Computed values

Formula  Symmetry  Theory  Result
Zr2NiGa3  Cm, no. 8  r²SCAN  occupation n_4p per Ga atom 2.4; Ga 4p-band center vs. EF (occupied states) -3.13 eV
Cd4PoSe3  Pmm2  r2SCAN+rVV10  occupation n_4d per Cd atom 10; Cd 4d-band center vs. VBM (occupied states) -8.50 eV; occupation n_6p per Po atom 5.0; Po 6p-band center vs. VBM (occupied states) -1.86 eV; occupation n_4p per Se atom 5.2; Se 4p-band center vs. VBM (occupied states) -2.67 eV
Na3La3ZrTe8  R-3m  r2SCAN+rVV10  occupation n_5p per Te atom 4.7; Te 5p-band center vs. VBM (occupied states) -1.55 eV
C4H4FN3O  P21/c, no. 14  r2SCAN+rVV10  occupation n_2p per N atom 3.8; N 2p-band center vs. VBM (occupied states) -5.25 eV; occupation n_2p per F atom 5.2; F 2p-band center vs. VBM (occupied states) -6.49 eV
Sc6SbAs5  C2/m, no. 12  r²SCAN  occupation n_3d per Sc atom 1.8; occupation n_5s per Sb atom 1.6; Sb 5s-band center vs. EF (occupied states) -9.33 eV; occupation n_5p per Sb atom 4.0; Sb 5p-band center vs. EF (occupied states) -2.37 eV; occupation n_4s per As atom 1.6
NaAgSiF6  P312, no. 149  r²SCAN  occupation n_4d per Ag atom 10; Ag 4d-band center vs. VBM (occupied states) -0.63 eV; occupation n_3p per Si atom 0.6; Si 3p-band center vs. VBM (occupied states) -6.54 eV; occupation n_2p per F atom 5.7; F 2p-band center vs. VBM (occupied states) -4.44 eV
Ba2PdIn4Ga3  P-4m2, no. 115  r²SCAN  occupation n_5p per Ba atom 5.9; Ba 5p-band center vs. EF (occupied states) -13.83 eV; occupation n_4d per Pd atom 9.4; Pd 4d-band center vs. EF (occupied states) -2.71 eV; occupation n_5s per In atom 1.1; In 5s-band center vs. EF (occupied states) -5.68 eV
Li2CeFeH8  P2/m  r²SCAN  occupation n_5d per Ce atom 1.9; Ce 5d-band center vs. EF (occupied states) -3.61 eV; occupation n_4f per Ce atom 1.2; Ce 4f-band center vs. EF (occupied states) -0.40 eV; occupation n_3d per Fe atom 6.9; Fe 3d-band center vs. EF (occupied states) -2.31 eV
Sc2NTe  R-3m, no. 166  r²SCAN  occupation n_5p per Te atom 4.5; Te 5p-band center vs. EF (occupied states) -3.82 eV
NiCo2Ti3(PO4)6  R3, no. 146  r2SCAN+U  occupation n_3d per Ni atom 8.2; Ni 3d-band center vs. VBM (occupied states) -1.63 eV; occupation n_3d per Co atom 7.1; Co 3d-band center vs. VBM (occupied states) -2.80 eV; occupation n_3d per Ti atom 1.9; Ti 3d-band center vs. VBM (occupied states) -4.49 eV
Pd5P2  C2/c, no. 15  r²SCAN  occupation n_4d per Pd atom 9.2; Pd 4d-band center vs. EF (occupied states) -3.51 eV; occupation n_3p per P atom 3.5; P 3p-band center vs. EF (occupied states) -5.50 eV
La6CoIn2N  P-1, no. 2  r²SCAN  occupation n_5d per La atom 2.0; La 5d-band center vs. EF (occupied states) -1.63 eV; occupation n_4f per La atom 0.2; La 4f-band center vs. EF (occupied states) -1.44 eV; occupation n_3d per Co atom 7.9; Co 3d-band center vs. EF (occupied states) -1.95 eV
GeRuSe  Pmn21, no. 31  r²SCAN  occupation n_4p per Se atom 4.1; Se 4p-band center vs. VBM (occupied states) -3.92 eV
GdRh3Si2  P6/mmm, no. 191  r²SCAN  occupation n_5d per Gd atom 2.0; Gd 5d-band center vs. EF (occupied states) -2.96 eV; occupation n_4f per Gd atom 7.1; Gd 4f-band center vs. EF (occupied states) -5.56 eV; occupation n_4d per Rh atom 8.4; Rh 4d-band center vs. EF (occupied states) -3.20 eV
CePdIn  P-62m, no. 189  r²SCAN  occupation n_5s per In atom 1.1; In 5s-band center vs. EF (occupied states) -5.51 eV; occupation n_5p per In atom 2.0; In 5p-band center vs. EF (occupied states) -2.07 eV
Na3Ce3TiS8  R-3m, no. 166  r²SCAN  occupation n_5d per Ce atom 1.7; occupation n_3d per Ti atom 2.4; Ti 3d-band center vs. EF (occupied states) -3.74 eV; occupation n_3p per S atom 4.8